{"compound": "BiCl2F", "space_group": "Immm", "method": "r2SCAN+rVV10 shifted to the HSE06 gap", "long-wavelength index of refraction": 2.03, "high-frequency relative permittivity": 4.11, "real part of the complex refractive index at 589 nm": 2.10, "Δn(λ → ∞)": 0.384, "Δn(589 nm)": 0.435, "V-number": 19}
{"compound": "YNbPd2Sn2", "space_group": "Pmn21", "method": "r2SCAN shifted to the HSE06 gap", "long-wavelength index of refraction": 4.57, "high-frequency relative permittivity": 20.9, "real part of the complex refractive index at 589 nm": 4.95, "Δn(λ → ∞)": 0.076, "Δn(589 nm)": 0.813, "direct absorption onset at α = 1 μm⁻¹ [eV]": 1.07}
{"compound": "Co2ZrGe4O12", "space_group": "P4/nbm", "method": "r2SCAN+U shifted to the HSE06 gap", "long-wavelength index of refraction": 1.88, "high-frequency relative permittivity": 3.54, "real part of the complex refractive index at 589 nm": 1.91, "Δn(λ → ∞)": 0.002, "Δn(589 nm)": 0.002, "V-number": 41}
{"compound": "MoP2O7", "space_group": "C2/c", "method": "r2SCAN+U shifted to the HSE06 gap", "long-wavelength index of refraction": 1.85, "high-frequency relative permittivity": 3.42, "real part of the complex refractive index at 589 nm": 1.92, "Δn(λ → ∞)": 0.110, "Δn(589 nm)": 0.052, "direct absorption onset at α = 1 μm⁻¹ [eV]": 1.92}
{"compound": "Na2BiNpO6", "space_group": "P21/c", "method": "r2SCAN shifted to the HSE06 gap", "long-wavelength index of refraction": 2.36, "high-frequency relative permittivity": 5.58, "real part of the complex refractive index at 589 nm": 2.58, "Δn(λ → ∞)": 0.017, "Δn(589 nm)": 0.041, "direct absorption onset at α = 1 μm⁻¹ [eV]": 2.61}
{"compound": "ZnCoAs2O7", "space_group": "P21/c", "method": "r2SCAN+U shifted to the HSE06 gap", "long-wavelength index of refraction": 1.83, "high-frequency relative permittivity": 3.35, "real part of the complex refractive index at 589 nm": 1.86, "Δn(λ → ∞)": 0.046, "Δn(589 nm)": 0.048, "V-number": 37}
{"compound": "BiCu3S3", "space_group": "P212121", "method": "r2SCAN shifted to the HSE06 gap + spin-orbit coupling", "long-wavelength index of refraction": 3.14, "high-frequency relative permittivity": 9.89, "real part of the complex refractive index at 589 nm": 3.78, "Δn(λ → ∞)": 0.221, "Δn(589 nm)": 0.326, "direct absorption onset at α = 1 μm⁻¹ [eV]": 1.55}
{"compound": "K3(B12H12)Cl", "space_group": "R-3m", "method": "r2SCAN shifted to the HSE06 gap", "long-wavelength index of refraction": 1.75, "high-frequency relative permittivity": 3.07, "real part of the complex refractive index at 589 nm": 1.78, "Δn(λ → ∞)": 0.006, "Δn(589 nm)": 0.007, "V-number": 43}